Calculated properties

| formula | symmetry | method | maximum ρλ over the transport axes [×10⁻¹⁶ Ω m²] |
|---|---|---|---|
| rhombohedral Mg-In-Bi compound Mg7InBi6 | R3, rhombohedral | r²SCAN+rVV10 | 52.5 |